Li4Be3(PO4)3Cl (P-43n) was studied in r2SCAN, where its vibrational contribution to the entropy at 50 K equals 12 J/(mol K), its vibrational contribution to the entropy at 100 K equals 55 J/(mol K), its vibrational contribution to the entropy at 200 K equals 177 J/(mol K), its vibrational contribution to the entropy at 298 K equals 297 J/(mol K), its vibrational contribution to the entropy at 600 K equals 593 J/(mol K) and its vibrational contribution to the entropy at 1000 K equals 858 J/(mol K). Within r2SCAN, La$_{3}$AlO$_{6}$ (Cmc2$_{1}$) is found to have a vibrational contribution to the entropy at 50 K of 17 J/(mol K), a vibrational contribution to the entropy at 100 K of 60 J/(mol K), a vibrational contribution to the entropy at 200 K of 150 J/(mol K), a vibrational contribution to the entropy at 298 K of 223 J/(mol K), a vibrational contribution to the entropy at 600 K of 377 J/(mol K) and a vibrational contribution to the entropy at 1000 K of 499 J/(mol K). CuMn$_{2}$GeS$_{4}$ (I$\bar{4}$2m) was studied in r2SCAN, where its vibrational contribution to the entropy at 50 K equals 33.6 J/(mol K), its vibrational contribution to the entropy at 100 K equals 92.0 J/(mol K), its vibrational contribution to the entropy at 200 K equals 192.0 J/(mol K), its vibrational contribution to the entropy at 298 K equals 262.4 J/(mol K), its vibrational contribution to the entropy at 600 K equals 396.0 J/(mol K) and its vibrational contribution to the entropy at 1000 K equals 496.8 J/(mol K). Mg$_{2}$P$_{2}$Se$_{6}$ (C2/m) was studied in r2SCAN+rVV10, where its vibrational contribution to the entropy at 50 K equals 39 J/(mol K), its vibrational contribution to the entropy at 100 K equals 112 J/(mol K), its vibrational contribution to the entropy at 200 K equals 233 J/(mol K), its vibrational contribution to the entropy at 298 K equals 319 J/(mol K), its vibrational contribution to the entropy at 600 K equals 484 J/(mol K) and its vibrational contribution to the entropy at 1000 K equals 609 J/(mol K). YTeO$_{3}$(NO$_{3}$) (Cmce) was studied in r2SCAN+rVV10, where its vibrational contribution to the entropy at 50 K equals 18.9 J/(mol K), its vibrational contribution to the entropy at 100 K equals 59.4 J/(mol K), its vibrational contribution to the entropy at 200 K equals 131.4 J/(mol K), its vibrational contribution to the entropy at 298 K equals 188.1 J/(mol K), its vibrational contribution to the entropy at 600 K equals 312.3 J/(mol K) and its vibrational contribution to the entropy at 1000 K equals 417.6 J/(mol K). YMoN$_{3}$ (Cmcm) was studied in r2SCAN, where its vibrational contribution to the entropy at 50 K equals 5.0 J/(mol K), its vibrational contribution to the entropy at 100 K equals 21.5 J/(mol K), its vibrational contribution to the entropy at 200 K equals 59.0 J/(mol K), its vibrational contribution to the entropy at 298 K equals 92.0 J/(mol K), its vibrational contribution to the entropy at 600 K equals 165.0 J/(mol K) and its vibrational contribution to the entropy at 1000 K equals 225.0 J/(mol K). HfZr3O8 (P1) was studied in r2SCAN, where its vibrational contribution to the entropy at 50 K equals 8 J/(mol K), its vibrational contribution to the entropy at 100 K equals 42 J/(mol K), its vibrational contribution to the entropy at 200 K equals 130 J/(mol K), its vibrational contribution to the entropy at 298 K equals 210 J/(mol K), its vibrational contribution to the entropy at 600 K equals 389 J/(mol K) and its vibrational contribution to the entropy at 1000 K equals 534 J/(mol K). Li$_{4}$FeN$_{2}$ (P$\bar{1}$) was studied in r2SCAN, where its vibrational contribution to the entropy at 50 K equals 4.9 J/(mol K), its vibrational contribution to the entropy at 100 K equals 23.1 J/(mol K), its vibrational contribution to the entropy at 200 K equals 72.8 J/(mol K), its vibrational contribution to the entropy at 298 K equals 119.0 J/(mol K), its vibrational contribution to the entropy at 600 K equals 222.6 J/(mol K) and its vibrational contribution to the entropy at 1000 K equals 307.3 J/(mol K). brownmillerite Ca$_{2}$FeGaO$_{5}$ was studied in r2SCAN+U, where its vibrational contribution to the entropy at 50 K equals 9.0 J/(mol K), its vibrational contribution to the entropy at 100 K equals 40.5 J/(mol K), its vibrational contribution to the entropy at 200 K equals 116.1 J/(mol K), its vibrational contribution to the entropy at 298 K equals 180.9 J/(mol K), its vibrational contribution to the entropy at 600 K equals 317.7 J/(mol K) and its vibrational contribution to the entropy at 1000 K equals 428.4 J/(mol K). BaCa$_{2}$As$_{2}$ (P$\bar{3}$m1) was studied in r2SCAN+rVV10, where its vibrational contribution to the entropy at 50 K equals 25.5 J/(mol K), its vibrational contribution to the entropy at 100 K equals 74.0 J/(mol K), its vibrational contribution to the entropy at 200 K equals 146.0 J/(mol K), its vibrational contribution to the entropy at 298 K equals 192.5 J/(mol K), its vibrational contribution to the entropy at 600 K equals 278.0 J/(mol K) and its vibrational contribution to the entropy at 1000 K equals 341.0 J/(mol K). Within r2SCAN+rVV10, NdK3As2S8 (C2/c, monoclinic) is found to have a vibrational contribution to the entropy at 50 K of 74 J/(mol K), a vibrational contribution to the entropy at 100 K of 186 J/(mol K), a vibrational contribution to the entropy at 200 K of 361 J/(mol K), a vibrational contribution to the entropy at 298 K of 484 J/(mol K), a vibrational contribution to the entropy at 600 K of 717 J/(mol K) and a vibrational contribution to the entropy at 1000 K of 892 J/(mol K). Within r2SCAN, NiAl$_{3}$ (Pnma) is found to have a vibrational contribution to the entropy at 50 K of 3.6 J/(mol K), a vibrational contribution to the entropy at 100 K of 20.8 J/(mol K), a vibrational contribution to the entropy at 200 K of 62.8 J/(mol K), a vibrational contribution to the entropy at 298 K of 96.0 J/(mol K), a vibrational contribution to the entropy at 600 K of 161.2 J/(mol K) and a vibrational contribution to the entropy at 1000 K of 210.8 J/(mol K). As measured, it has a standard entropy of 110.7 J/(mol K) (orthorhombic, 298 K). Within r2SCAN+rVV10, CrSbSe$_{4}$ (C2/m) is found to have a vibrational contribution to the entropy at 50 K of 23.4 J/(mol K), a vibrational contribution to the entropy at 100 K of 74.4 J/(mol K), a vibrational contribution to the entropy at 200 K of 156.6 J/(mol K), a vibrational contribution to the entropy at 298 K of 211.8 J/(mol K), a vibrational contribution to the entropy at 600 K of 313.2 J/(mol K) and a vibrational contribution to the entropy at 1000 K of 389.4 J/(mol K). Within r2SCAN+rVV10, Sr$_{5}$CaTe$_{6}$ (C2/m) is found to have a vibrational contribution to the entropy at 50 K of 89 J/(mol K), a vibrational contribution to the entropy at 100 K of 232 J/(mol K), a vibrational contribution to the entropy at 200 K of 419 J/(mol K), a vibrational contribution to the entropy at 298 K of 534 J/(mol K), a vibrational contribution to the entropy at 600 K of 742 J/(mol K) and a vibrational contribution to the entropy at 1000 K of 894 J/(mol K). Mn$_{6}$OF$_{11}$ (C2) was studied in r2SCAN+U, where its vibrational contribution to the entropy at 50 K equals 32 J/(mol K), its vibrational contribution to the entropy at 100 K equals 126 J/(mol K), its vibrational contribution to the entropy at 200 K equals 315 J/(mol K), its vibrational contribution to the entropy at 298 K equals 463 J/(mol K), its vibrational contribution to the entropy at 600 K equals 754 J/(mol K) and its vibrational contribution to the entropy at 1000 K equals 979 J/(mol K). Rb$_{3}$K$_{3}$HgF$_{8}$ (R$\bar{3}$m) was studied in r2SCAN, where its vibrational contribution to the entropy at 50 K equals 74 J/(mol K), its vibrational contribution to the entropy at 100 K equals 204 J/(mol K), its vibrational contribution to the entropy at 200 K equals 410 J/(mol K), its vibrational contribution to the entropy at 298 K equals 546 J/(mol K), its vibrational contribution to the entropy at 600 K equals 801 J/(mol K) and its vibrational contribution to the entropy at 1000 K equals 990 J/(mol K). Within r2SCAN+rVV10, BaCaS2 (R-3m) is found to have a vibrational contribution to the entropy at 50 K of 12.8 J/(mol K), a vibrational contribution to the entropy at 100 K of 44.4 J/(mol K), a vibrational contribution to the entropy at 200 K of 97.6 J/(mol K), a vibrational contribution to the entropy at 298 K of 134.4 J/(mol K), a vibrational contribution to the entropy at 600 K of 202.0 J/(mol K) and a vibrational contribution to the entropy at 1000 K of 252.4 J/(mol K). Within r2SCAN+rVV10, Al$_{4}$(P$_{2}$S$_{6}$)$_{3}$ (C2) is found to have a vibrational contribution to the entropy at 50 K of 42 J/(mol K), a vibrational contribution to the entropy at 100 K of 165 J/(mol K), a vibrational contribution to the entropy at 200 K of 431 J/(mol K), a vibrational contribution to the entropy at 298 K of 644 J/(mol K), a vibrational contribution to the entropy at 600 K of 1084 J/(mol K) and a vibrational contribution to the entropy at 1000 K of 1428 J/(mol K). Within r2SCAN, ZrNbO$_{4}$F (P222$_{1}$) is found to have a vibrational contribution to the entropy at 50 K of 9.1 J/(mol K), a vibrational contribution to the entropy at 100 K of 36.4 J/(mol K), a vibrational contribution to the entropy at 200 K of 95.2 J/(mol K), a vibrational contribution to the entropy at 298 K of 144.2 J/(mol K), a vibrational contribution to the entropy at 600 K of 248.5 J/(mol K) and a vibrational contribution to the entropy at 1000 K of 333.2 J/(mol K). AgTaO$_{2}$F$_{2}$ (P2$_{1}$/m) was studied in r2SCAN, where its vibrational contribution to the entropy at 50 K equals 24.6 J/(mol K), its vibrational contribution to the entropy at 100 K equals 61.2 J/(mol K), its vibrational contribution to the entropy at 200 K equals 122.4 J/(mol K), its vibrational contribution to the entropy at 298 K equals 168.6 J/(mol K), its vibrational contribution to the entropy at 600 K equals 261.6 J/(mol K) and its vibrational contribution to the entropy at 1000 K equals 334.8 J/(mol K). Within r2SCAN+rVV10, GaGeTe (R$\bar{3}$m) is found to have a vibrational contribution to the entropy at 50 K of 17.7 J/(mol K), a vibrational contribution to the entropy at 100 K of 44.4 J/(mol K), a vibrational contribution to the entropy at 200 K of 85.2 J/(mol K), a vibrational contribution to the entropy at 298 K of 112.8 J/(mol K), a vibrational contribution to the entropy at 600 K of 163.5 J/(mol K) and a vibrational contribution to the entropy at 1000 K of 201.3 J/(mol K). defect pyrochlore CsFe$_{2}$F$_{6}$ (Pnma) was studied in r2SCAN+U, where its vibrational contribution to the entropy at 50 K equals 34.2 J/(mol K), its vibrational contribution to the entropy at 100 K equals 90.0 J/(mol K), its vibrational contribution to the entropy at 200 K equals 188.1 J/(mol K), its vibrational contribution to the entropy at 298 K equals 261.0 J/(mol K), its vibrational contribution to the entropy at 600 K equals 405.9 J/(mol K) and its vibrational contribution to the entropy at 1000 K equals 517.5 J/(mol K). Within r2SCAN+rVV10, InTe$_{2}$Se (P2$_{1}$/m) is found to have a vibrational contribution to the entropy at 50 K of 36.4 J/(mol K), a vibrational contribution to the entropy at 100 K of 83.6 J/(mol K), a vibrational contribution to the entropy at 200 K of 145.2 J/(mol K), a vibrational contribution to the entropy at 298 K of 183.6 J/(mol K), a vibrational contribution to the entropy at 600 K of 252.4 J/(mol K) and a vibrational contribution to the entropy at 1000 K of 303.2 J/(mol K). Within r2SCAN+rVV10, Ag2HgSnSeS3 (Cm) is found to have a vibrational contribution to the entropy at 50 K of 85.6 J/(mol K), a vibrational contribution to the entropy at 100 K of 160.8 J/(mol K), a vibrational contribution to the entropy at 200 K of 269.6 J/(mol K), a vibrational contribution to the entropy at 298 K of 342.4 J/(mol K), a vibrational contribution to the entropy at 600 K of 476.8 J/(mol K) and a vibrational contribution to the entropy at 1000 K of 577.6 J/(mol K).